Q: What does HSE06 + SOC give for electrons in Al4SrO7 (space group C2/c)?
A: The S at carrier concentration 1e+18 cm⁻³ and T = 600 K is -475 uV/K, the S at carrier concentration 1e+19 cm⁻³ and T = 600 K is -280 uV/K and the S at carrier concentration 1e+20 cm⁻³ and T = 600 K is -111 uV/K.

Q: What does r2SCAN + SOC give for holes in CoTiAs (space group Pnma) (remark: The undoped crystal's own electrons and holes change the coefficient by 10 μV/K or more up to 10²¹ per cm³ at 300 K, up to 10²¹ at 600 K and up to 10²¹ at 900 K, and the second set's often at heavier doping and lower temperature too. Those values, of which some even have their sign reversed, hang on the overlap, and on giving electrons and holes the same relaxation time. r2SCAN can close a real gap. HSE06 gives these bands no gap)?
A: The S at carrier concentration 1e+18 cm⁻³ and T = 600 K is -11 uV/K, the S at carrier concentration 1e+19 cm⁻³ and T = 600 K is -10 uV/K, the S at carrier concentration 1e+20 cm⁻³ and T = 600 K is -5 uV/K and the S at carrier concentration 1e+21 cm⁻³ and T = 600 K is 38 uV/K.

Q: What does HSE06 + SOC give for holes in VAg5S4F2 (space group Amm2)?
A: The S at carrier concentration 1e+18 cm⁻³ and T = 600 K is 696 uV/K, the S at carrier concentration 1e+19 cm⁻³ and T = 600 K is 498 uV/K, the S at carrier concentration 1e+20 cm⁻³ and T = 600 K is 301 uV/K and the S at carrier concentration 1e+21 cm⁻³ and T = 600 K is 121 uV/K.

Task: estimate the r2SCAN + SOC result for electrons in SnHg2SiP4 (space group I-4) (remark: The undoped crystal's own electrons and holes change the coefficient by 10 μV/K or more up to 10¹⁸ per cm³ at 900 K, and the second set's often at heavier doping and lower temperature too. Those values hang on the gap, and on giving electrons and holes the same relaxation time. r2SCAN usually makes a gap too narrow. HSE06 gives these bands a gap of 1.17 eV).
Answer: S at carrier concentration 1e+18 cm⁻³ and T = 600 K -269 uV/K, S at carrier concentration 1e+19 cm⁻³ and T = 600 K -123 uV/K and S at carrier concentration 1e+20 cm⁻³ and T = 600 K -98 uV/K